Computed values

BeAl<sub>31</sub>As<sub>32</sub> [No. 215] | r2SCAN, quasi-harmonic to first order, at constant pressure, with the electrons' part, if any | C<sub>P</sub> (r²SCAN, T = 300 K) 1414 J/(mol K)
Na<sub>3</sub>AuS<sub>2</sub> [No. 167] | r²SCAN | constant-volume heat capacity at 50 K 48.0 J/(mol K) | constant-volume heat capacity at 100 K 97.8 J/(mol K) | constant-volume heat capacity at 200 K 131.4 J/(mol K) | constant-volume heat capacity at 298 K 140.4 J/(mol K) | constant-volume heat capacity at 600 K 147.0 J/(mol K) | constant-volume heat capacity at 1000 K 148.8 J/(mol K)
Ga<sub>3</sub>AlBSb<sub>5</sub> [No. 44] | GGA-PBEsol | min. optical phonon freq. at Γ (imag. as negative) 43.06 cm-1 | isotropically averaged linear thermal expansion coefficient (TEC) at room temperature 4.788 10⁻⁶/K | thermodynamic Grüneisen parameter γ<sub>th</sub> at room temperature 0.587 | C<sub>p</sub>(300 K) 230.0 J/(mol K) | entropy at 298.15 K 353.5 J/(mol K)
amorphous Fe-Si-Zr (15 at.% Si and 13 at.% Zr, balance Fe) | r²SCAN (remark: a learned potential made the glass) | vibrational entropy at room temperature 3.52 k_B per atom | E<sub>ZPE</sub> 38.2 meV/atom
Ti4GaC2As [P-6m2] | r²SCAN | energy above hull (E<sub>hull</sub>) 43 meV/atom | cohesive energy per atom 5.88 eV per atom | electronic DOS g(E<sub>F</sub>) 0.53 per eV per atom | band value of the electronic specific heat coefficient 9.92 mJ/(mol K²) | ρ 5.55 g cm⁻³
Y<sub>5</sub>Cu<sub>2</sub>Te [No. 140] | r²SCAN | energy above hull (E<sub>hull</sub>) 13 meV/atom | cohesive energy per atom 4.34 eV per atom | electronic DOS g(E<sub>F</sub>) 0.57 per eV per atom | band value of the electronic specific heat coefficient 10.80 mJ/(mol K²) | ρ 5.71 g cm⁻³ | spin-orbit-corrected formation energy per atom -0.508 eV per atom
TiW<sub>3</sub>CN<sub>3</sub> [No. 187] | PBEsol+DMFT | linear specific heat coefficient γ 6.440 mJ/(mol K²)
YZr<sub>2</sub>InN [No. 123] | r²SCAN | energy above hull (E<sub>hull</sub>) 99 meV/atom | cohesive energy per atom 5.54 eV per atom | electronic DOS g(E<sub>F</sub>) 0.72 per eV per atom | band value of the electronic specific heat coefficient 8.50 mJ/(mol K²) | ρ 6.81 g cm⁻³
Li<sub>2</sub>TaO<sub>3</sub> [No. 71] | r²SCAN | constant-volume heat capacity at 50 K 12.0 J/(mol K) | constant-volume heat capacity at 100 K 36.6 J/(mol K) | constant-volume heat capacity at 200 K 86.4 J/(mol K) | constant-volume heat capacity at 298 K 113.4 J/(mol K) | constant-volume heat capacity at 600 K 138.6 J/(mol K) | constant-volume heat capacity at 1000 K 145.8 J/(mol K)
Pb<sub>2</sub>Bi<sub>2</sub>Te<sub>5</sub> [No. 164] | r2SCAN+rVV10 | energy above hull (E<sub>hull</sub>) 68 meV/atom | cohesive energy per atom 2.95 eV per atom | electronic DOS g(E<sub>F</sub>) 0.07 per eV per atom | band value of the electronic specific heat coefficient 1.44 mJ/(mol K²) | ρ 7.70 g cm⁻³ | spin-orbit-corrected formation energy per atom -0.250 eV per atom; vs experiment: formation enthalpy = -225 kJ/mol; Pb2Bi2Te5 (Pb2Bi2Se5 type, P-3m1): density = 8.1 g/cm³ (film, from lattice parameters, electron diffraction)
Ba<sub>9</sub>Mg<sub>4</sub>H [No. 87] | r²SCAN | energy above hull (E<sub>hull</sub>) 24 meV/atom | cohesive energy per atom 2.05 eV per atom | electronic DOS g(E<sub>F</sub>) 0.83 per eV per atom | band value of the electronic specific heat coefficient 27.3 mJ/(mol K²) | ρ 3.43 g cm⁻³
YSc<sub>3</sub> [No. 44] | r²SCAN | energy above hull (E<sub>hull</sub>) 40 meV/atom | cohesive energy per atom 4.01 eV per atom | electronic DOS g(E<sub>F</sub>) 0.85 per eV per atom | band value of the electronic specific heat coefficient 8.00 mJ/(mol K²) | ρ 3.43 g cm⁻³